First-principles data

Compound  Symmetry  Functional  Volume of the conventional unit cell (24 atoms) [Å³]  Volume per atom [Å³]
MgCo2O3  Cmmm, #65  hybrid DFT (HSE06)  227.8  9.490